Task: estimate the r2SCAN+U+rVV10 result for copper(II) metasilicate (space group Pmma, #51).
Answer: unit cell volume 111.5 Å³, number of formula units Z 2 and volume per atom 11.15 Å³

Q: What does r2SCAN+rVV10 give for VZr2HfTe8 (space group C2/m, #12)?
A: The unit cell volume (24 atoms) is 711.5 Å³.

Q: What does PBEsol give for TiCoSi (space group P-62m)?
A: The unit cell volume is 113.1 Å³ and the number of formula units Z is 3.

Task: estimate the PBEsol result for CdSc2 (space group Fmmm, #69).
Answer: unit cell volume 265.2 Å³ and number of formula units Z 4

Q: What does MACE-MPA-0 (machine-learned potential) give for CsCl-type rhodium aluminide?
A: The unit cell volume is 27.03 Å³ and the number of formula units Z is 1.

Task: estimate the optB86b-vdW result for RuBa2 (space group P-3m1, #164).
Answer: unit cell volume 111.8 Å³, number of atoms in the cell 3 and volume per atom 37.26 Å³

Task: estimate the r2SCAN+rVV10 result for V2GaBiS6 (space group P21/m, #11).
Answer: unit cell volume (20 atoms) 409.2 Å³

Q: What does PET-MAD-S 1.6 (machine-learned potential) give for Ga4AuSb (space group R-3m, #166)?
A: The unit cell volume (hexagonal axes) is 389.3 Å³ and the number of formula units Z is 3.

Task: estimate the PBEsol result for Nb2SiC (space group P4/mmm, #123).
Answer: unit cell volume (Z = 1) 55.49 Å³

Q: What does r²SCAN give for Ta2Pd5Pt5 (space group C2/m)?
A: The unit cell volume is 367.7 Å³ and the number of formula units Z is 2.

Q: What does r2SCAN+rVV10 give for Cs4GeSb2Cl12 (space group R-3m, #166)?
A: The unit cell volume (hexagonal axes) is 1782 Å³ and the number of atoms in the cell is 57.

Task: estimate the r2SCAN+rVV10 result for RhC2O5 (space group P21/c, #14).
Answer: unit cell volume 819.2 Å³, number of atoms in the cell 64 and volume per atom 12.80 Å³